According to r2SCAN meta-GGA, tetragonal Co₂FeGa in P4/mmm has a volume scaling exponent of the magnetic moment of 0.63 and a hydrostatic bulk modulus of 196 GPa. At the r2SCAN meta-GGA level, orthorhombic SmCo₂In in Pmma (remark: 4f moments left out) shows a volume scaling exponent of the magnetic moment of 0.63 and a hydrostatic bulk modulus of 88.7 GPa. According to r2SCAN meta-GGA, orthorhombic La₄CoNi₃ in Pmm2 has a volume scaling exponent of the magnetic moment of 2.07 and a hydrostatic bulk modulus of 48.5 GPa. At the r2SCAN+rVV10 level, monoclinic Y₃CoBi in P2₁/m shows a volume scaling exponent of the magnetic moment of 1.83 and a hydrostatic bulk modulus of 63.6 GPa. At the r2SCAN meta-GGA level, orthorhombic La₂RuN₃ in Immm shows a volume scaling exponent of the magnetic moment of 0.98 and a hydrostatic bulk modulus of 153 GPa.